First-principles data

r²SCAN gives orthorhombic BiAu2Ag5 [Immm, no. 71] a field gradient Vzz (Bi) of 15.1 ×10²¹ V/m², a field gradient's asymmetry (Bi) of 0.55, a quadrupole coupling size (Bi) of 154 MHz and a highest NQR line (Bi) of 25.0 MHz.
r²SCAN predicts that CoNi2Rh [I-4m2] has a field gradient Vzz (Co) of 2.39 ×10²¹ V/m², a field gradient's asymmetry (Co) of 0.00, a quadrupole coupling size (Co) of 24.3 MHz, a highest NQR line (Co) of 5.20 MHz, a field gradient Vzz (Rh) of 0.60 ×10²¹ V/m² and a field gradient's asymmetry (Rh) of 0.00.
r²SCAN predicts that SrMg9Pd3 [C2/m] has a field gradient Vzz (Sr) of 2.62 ×10²¹ V/m², a field gradient's asymmetry (Sr) of 0.12, a quadrupole coupling size (Sr) of 19.3 MHz and a highest NQR line (Sr) of 3.22 MHz.
r2SCAN+rVV10 gives rhombohedral PbCaTl2I6 [R3, no. 146] a field gradient Vzz (Ca) of 0.24 ×10²¹ V/m², a field gradient's asymmetry (Ca) of 0.00, a quadrupole coupling size (Ca) of 0.238 MHz, a highest NQR line (Ca) of 0.051 MHz, a field gradient Vzz (Pb) of 1.52 ×10²¹ V/m² and a field gradient's asymmetry (Pb) of 0.00.